Computed values

trigonal MoSeS (molybdenum sulfoselenide) [P-3m1, no. 164] / r2SCAN+rVV10 shifted to the HSE06 gap / long-wavelength refractive index 3.53 / high-frequency dielectric constant ε_∞ 12.5 / index of refraction n for 589 nm light 4.44 / double refraction at long wavelengths 0.800 / Δn at 589 nm 1.638 / photon energy hν at the 1 per micron onset of direct absorption 2.00 eV